DFT results

Ta3WC3 in P4/mmm
functional: r²SCAN
formation energy: -0.51 eV/atom

ordered PtHg₀.₅Cd₀.₅ in P4/mmm, No. 123
functional: r²SCAN
volume: 17.3 Å³/atom